When lead scandium niobate (P4/mmm) is calculated with PBEsol, the unit cell volume is 132.3 Å³ and the number of atoms in the cell is 10. We ran PBE+D3(BJ) on CdSn$_{2}$CuO$_{4}$ (P4mm) and found that its unit cell volume (Z = 1) is 118.6 Å³. We ran r²SCAN on Zr2IrPtGaAl (Amm2) and found that its cell volume is 206.7 Å³ and its number of atoms in the cell is 12. When carbon dioxide (Pbcn) is calculated with r2SCAN+rVV10 (remark: doubtful), the unit-cell volume (Z = 4) is 165.1 Å³. When KPCl$_{6}$ (R$\bar{3}$) is calculated with r2SCAN+rVV10, the cell volume (hexagonal axes) is 574.6 Å³, the number of atoms in the cell is 24 and the volume per atom is 23.94 Å³. We ran PET-OMAD-S (machine-learned potential) on Al$_{2}$Ru (P$\bar{3}$m1) and found that its unit cell volume is 43.88 Å³, its number of formula units Z is 1 and its volume per atom is 14.63 Å³. We ran r2SCAN+rVV10 on Cs$_{2}$AgAsBr$_{6}$ (P4mm) and found that its unit cell volume (Z = 1) is 325.8 Å³. We ran r²SCAN on TlLiHgTe$_{2}$ (I$\bar{4}$m2) and found that its unit cell volume is 303.6 Å³ and its number of atoms in the cell is 10. We ran PBEsol on Cu$_{2}$Ga$_{2}$SeTe$_{3}$ (Fmm2) (remark: doubtful: it relaxed to a cell whose proportions differ from the given one's by over 8%) and found that its volume of the unit cell is 815.3 Å³ and its number of formula units Z is 4. We ran PBEsol on ScIn$_{3}$Cr$_{2}$O$_{12}$ (Amm2) and found that its conventional cell volume (36 atoms) is 434.1 Å³. When RbAu$_{2}$PTe$_{4}$ (I222) is calculated with MACE-MPA-0 (machine-learned potential), the volume of the conventional unit cell is 570.8 Å³, the number of formula units Z is 2 and the volume per atom is 35.68 Å³. We ran MACE-MPA-0 (machine-learned potential) on K$_{3}$Li$_{3}$Bi$_{2}$ (P$\bar{6}$m2) and found that its unit cell volume is 277.4 Å³ and its number of formula units Z is 1. We ran PBEsol on PtO2 (Pa-3) and found that its cell volume is 118.6 Å³ and its number of atoms in the cell is 12. When MnCo (Pm-3m) is calculated with r²SCAN, the conventional cell volume (2 atoms) is 22.94 Å³ and the volume per atom is 11.47 Å³. When Ag$_{2}$BAsS$_{4}$ (Pmn2$_{1}$) is calculated with r²SCAN, the conventional cell volume is 313.8 Å³ and the number of atoms in the cell is 16. When Cd$_{2}$Bi$_{2}$S$_{4}$IBr (Cm) is calculated with r²SCAN, the cell volume (20 atoms) is 529.2 Å³. When LiCuInAlTe$_{4}$ (I$\bar{4}$) is calculated with HSE06, the unit-cell volume (16 atoms) is 481.9 Å³ and the volume per atom is 30.12 Å³. We ran r²SCAN on LiPt7 (Fm-3m) and found that its unit cell volume (32 atoms) is 473.6 Å³ and its volume per atom is 14.80 Å³. When SrLaZnRuO6 (Pc) is calculated with r2SCAN+rVV10, the cell volume (Z = 2) is 245.0 Å³. We ran r²SCAN on CsMgAlF$_{6}$ (Imma) and found that its unit cell volume (Z = 4) is 508.0 Å³. When cadmium cyanamide (R$\bar{3}$m) is calculated with PBEsol, the unit cell volume (hexagonal axes) is 156.2 Å³ and the number of atoms in the cell is 12. We ran PET-MAD-S 1.6 (machine-learned potential) on LaY$_{2}$Cd$_{3}$ (P$\bar{3}$m1) and found that its cell volume V (Z = 1) is 164.3 Å³ and its volume per atom is 27.38 Å³. We ran MS0 on B6N5Sb (Pmm2) and found that its unit cell volume is 91.57 Å³ and its number of atoms in the cell is 12. When SrCdSb$_{2}$ (P4/nmm) is calculated with r²SCAN, the unit cell volume is 240.1 Å³ and the number of atoms in the cell is 8. We ran SevenNet-0 (machine-learned potential) on ZnAlBS4 (I-4) and found that its volume of the conventional unit cell (Z = 2) is 269.5 Å³. We ran r²SCAN on NpPuB$_{4}$ (P6/mmm) and found that its unit cell volume (Z = 1) is 69.24 Å³. When GeSi$_{3}$C$_{3}$Sn (P3m1) is calculated with GFN1-xTB (tight binding), the unit cell volume is 226.5 Å³ and the number of formula units Z is 2. We ran r²SCAN on Ni3Pt8Cu (P-3m1) and found that its unit cell volume is 169.8 Å³ and its number of formula units Z is 1. When FeCu2Ga3 (P4/mmm) is calculated with PBEsol, the unit cell volume is 75.39 Å³, the number of atoms in the cell is 6 and the volume per atom is 12.56 Å³. We ran PBEsol+D3 on Cd$_{4}$STe$_{3}$ (I$\bar{4}$2m) and found that its volume of the conventional unit cell (16 atoms) is 493.4 Å³ and its volume per atom is 30.84 Å³. When cubic aluminum arsenide is calculated with r2SCAN+D3(BJ), the unit cell volume (8 atoms) is 181.1 Å³. When La3Al (Pm-3m) is calculated with mBEEF, the unit cell volume (4 atoms) is 121.2 Å³.